When RhMnTi₂ (P4/mmm) is calculated with r2SCAN meta-GGA, the unscreened plasma energy of free electrons is 2.80 eV, the least unscreened plasma energy over polarisations is 2.47 eV, the lowest plasmon is 10.38 eV, the sunlight absorbed by an opaque piece is 42 %, the daylight through a 10 nm film is 14 % and the width of hyperbolic range is 0.00 eV.
We ran r2SCAN meta-GGA on ZrScN₂ (R-3m) and found that its unscreened plasma energy of free electrons is 6.55 eV, its least unscreened plasma energy over polarisations is 6.32 eV, its lowest plasmon is 2.38 eV, its width of clear window above plasmon is 0.38 eV, its plasmonic quality −ε1/ε2 at 633 nm is 4.1 and its sunlight absorbed by an opaque piece is 30 %.
When Al₈MgSr₃ (R3m) is calculated with r2SCAN meta-GGA, the unscreened plasma energy of free electrons is 5.09 eV, the least unscreened plasma energy over polarisations is 4.82 eV, the lowest plasmon is 12.77 eV, the plasmonic quality −ε1/ε2 at 633 nm is 0.47, the sunlight absorbed by an opaque piece is 30 % and the daylight through a 10 nm film is 21 %.
We ran r2SCAN meta-GGA on PrB2C2 (P4/mbm) and found that its unscreened plasma energy of free electrons is 5.09 eV, its least unscreened plasma energy over polarisations is 4.78 eV, its sunlight absorbed by an opaque piece is 52 %, its daylight through a 10 nm film is 63 % and its width of hyperbolic range is 0.00 eV.
When GaPdNiMg (F-43m) is calculated with r2SCAN meta-GGA, the unscreened plasma energy of free electrons is 7.09 eV, the lowest plasmon is 15.28 eV, the plasmonic quality −ε1/ε2 at 633 nm is 0.37, the sunlight absorbed by an opaque piece is 34 %, the daylight through a 10 nm film is 38 % and the mean interband ε2 from 800 to 2500 nm is 7.0.
When Zn₆PdIrBa₂ (Fm-3m) is calculated with r2SCAN meta-GGA, the unscreened plasma energy of free electrons is 3.62 eV, the lowest plasmon is 10.68 eV, the sunlight absorbed by an opaque piece is 59 %, the daylight through a 10 nm film is 40 % and the mean interband ε2 from 800 to 2500 nm is 9.2.
When Sn₃Ca₅ (P6₃/mcm) is calculated with r2SCAN meta-GGA, the unscreened plasma energy of free electrons is 1.82 eV, the least unscreened plasma energy over polarisations is 1.26 eV, the lowest plasmon is 11.11 eV, the sunlight absorbed by an opaque piece is 55 %, the daylight through a 10 nm film is 29 % and the width of hyperbolic range is 0.00 eV.
We ran r2SCAN meta-GGA on Cu₉BaSi₄ (I4/mcm) and found that its unscreened plasma energy of free electrons is 3.15 eV, its least unscreened plasma energy over polarisations is 2.35 eV, its lowest plasmon is 15.87 eV, its sunlight absorbed by an opaque piece is 42 %, its daylight through a 10 nm film is 18 % and its width of hyperbolic range is 0.00 eV.
We ran r2SCAN meta-GGA on Ag₂Pd₇Ca₃ (R-3m) and found that its unscreened plasma energy of free electrons is 3.55 eV, its least unscreened plasma energy over polarisations is 2.98 eV, its lowest plasmon is 8.90 eV, its plasmonic quality −ε1/ε2 at 633 nm is 0.46, its sunlight absorbed by an opaque piece is 39 % and its daylight through a 10 nm film is 29 %.
We ran r2SCAN meta-GGA on SrNi2P2 (I4/mmm) and found that its unscreened plasma energy of free electrons is 4.93 eV, its least unscreened plasma energy over polarisations is 3.21 eV, its lowest plasmon is 16.37 eV, its plasmonic quality −ε1/ε2 at 633 nm is 0.61, its sunlight absorbed by an opaque piece is 41 % and its daylight through a 10 nm film is 56 %.
We ran r2SCAN meta-GGA on ZrAl2Si (I-4m2) and found that its unscreened plasma energy of free electrons is 2.75 eV, its least unscreened plasma energy over polarisations is 2.13 eV, its lowest plasmon is 17.35 eV, its sunlight absorbed by an opaque piece is 45 %, its daylight through a 10 nm film is 16 % and its width of hyperbolic range is 0.00 eV.
When Ga₄Zn (P4/mmm) is calculated with r2SCAN meta-GGA, the unscreened plasma energy of free electrons is 8.35 eV, the least unscreened plasma energy over polarisations is 7.67 eV, the lowest plasmon is 13.40 eV, the plasmonic quality −ε1/ε2 at 633 nm is 1.3, the sunlight absorbed by an opaque piece is 17 % and the daylight through a 10 nm film is 11 %.
We ran r2SCAN meta-GGA on Zn₃Au₈ (C2/m) and found that its unscreened plasma energy of free electrons is 7.44 eV, its least unscreened plasma energy over polarisations is 7.11 eV, its plasmonic quality −ε1/ε2 at 633 nm is 2.4, its sunlight absorbed by an opaque piece is 21 %, its daylight through a 10 nm film is 41 % and its width of hyperbolic range is 0.00 eV.
We ran r2SCAN meta-GGA on Ta3Nb4 (I4/mmm) and found that its unscreened plasma energy of free electrons is 8.41 eV, its least unscreened plasma energy over polarisations is 8.14 eV, its lowest plasmon is 13.67 eV, its plasmonic quality −ε1/ε2 at 633 nm is 0.20, its sunlight absorbed by an opaque piece is 31 % and its daylight through a 10 nm film is 31 %.
When Rh₂NiLa₂Si₃ (Amm2) is calculated with r2SCAN meta-GGA, the unscreened plasma energy of free electrons is 3.16 eV, the least unscreened plasma energy over polarisations is 2.73 eV, the lowest plasmon is 14.79 eV, the sunlight absorbed by an opaque piece is 47 %, the daylight through a 10 nm film is 31 % and the width of hyperbolic range is 0.00 eV.
When Y5Ag4Zn (P4/mmm) is calculated with r2SCAN meta-GGA, the unscreened plasma energy of free electrons is 4.20 eV, the least unscreened plasma energy over polarisations is 3.76 eV, the lowest plasmon is 11.56 eV, the plasmonic quality −ε1/ε2 at 633 nm is 0.43, the sunlight absorbed by an opaque piece is 41 % and the daylight through a 10 nm film is 46 %.
We ran r2SCAN meta-GGA on GaRu₃La₃ (Cmcm) and found that its unscreened plasma energy of free electrons is 2.91 eV, its least unscreened plasma energy over polarisations is 2.27 eV, its lowest plasmon is 10.94 eV, its sunlight absorbed by an opaque piece is 40 %, its daylight through a 10 nm film is 17 % and its width of hyperbolic range is 0.00 eV.
We ran r2SCAN meta-GGA on Y3RhIr2Zn2Sn (Amm2) and found that its unscreened plasma energy of free electrons is 3.07 eV, its least unscreened plasma energy over polarisations is 2.69 eV, its lowest plasmon is 14.66 eV, its plasmonic quality −ε1/ε2 at 633 nm is 0.12, its sunlight absorbed by an opaque piece is 40 % and its daylight through a 10 nm film is 26 %.
We ran r2SCAN meta-GGA on SnYCa₂O (P4/mmm) and found that its unscreened plasma energy of free electrons is 3.19 eV, its least unscreened plasma energy over polarisations is 3.13 eV, its lowest plasmon is 8.66 eV, its sunlight absorbed by an opaque piece is 61 %, its daylight through a 10 nm film is 47 % and its width of hyperbolic range is 0.00 eV.
When Zn₁₅Ir (P-6m2) is calculated with r2SCAN meta-GGA, the unscreened plasma energy of free electrons is 5.86 eV, the lowest plasmon is 14.11 eV, the plasmonic quality −ε1/ε2 at 633 nm is 0.26, the sunlight absorbed by an opaque piece is 29 %, the daylight through a 10 nm film is 14 % and the width of hyperbolic range is 0.00 eV.
We ran r2SCAN meta-GGA on ordered TiTa₀.₅Nb₀.₅ (Cmcm) and found that its unscreened plasma energy of free electrons is 5.83 eV, its least unscreened plasma energy over polarisations is 5.43 eV, its lowest plasmon is 9.76 eV, its plasmonic quality −ε1/ε2 at 633 nm is 0.26, its sunlight absorbed by an opaque piece is 36 % and its daylight through a 10 nm film is 30 %.
When RhBa₃C₄ (C2/m) is calculated with r2SCAN meta-GGA, the unscreened plasma energy of free electrons is 2.42 eV, the least unscreened plasma energy over polarisations is 1.89 eV, the lowest plasmon is 0.91 eV, the width of clear window above plasmon is 0.00 eV, the sunlight absorbed by an opaque piece is 67 % and the daylight through a 10 nm film is 40 %.
When InPt₂Ba₅ (Immm) is calculated with r2SCAN meta-GGA, the unscreened plasma energy of free electrons is 2.40 eV, the least unscreened plasma energy over polarisations is 2.16 eV, the lowest plasmon is 2.63 eV, the width of clear window above plasmon is 0.00 eV, the plasmonic quality −ε1/ε2 at 633 nm is 0.39 and the sunlight absorbed by an opaque piece is 49 %.
When RhNiGe₂ (Pmc2₁) is calculated with r2SCAN meta-GGA, the unscreened plasma energy of free electrons is 3.54 eV, the least unscreened plasma energy over polarisations is 2.59 eV, the lowest plasmon is 19.61 eV, the sunlight absorbed by an opaque piece is 48 %, the daylight through a 10 nm film is 21 % and the width of hyperbolic range is 0.00 eV.